DFT (r2SCAN) gives the La-Sc-Zn compound La₆ScZn₂ (C2/m, #12) a magnetization of 0.015 T and a spin polarization at the Fermi level of 10 %.
r2SCAN+U predicts that PuNaRb₂OF₅ (I4mm, #107) has a magnetization of 0.26 T.
DFT (r2SCAN) gives Sr6MgZn2 (Immm) a magnetization of 0.009 T and a spin polarization at the Fermi level of 5 %.
r2SCAN+rVV10 gives the manganese selenide MnSe₂ (R-3m, #166) a magnetization of 0.54 T and a spin polarization at the Fermi level of 92 %. Experiment gives MnSe2 (P-3m1) a saturation moment per atom of 1.3 μB (monolayer, film, approximate, MBE-grown on GaSe-seeded GaAs).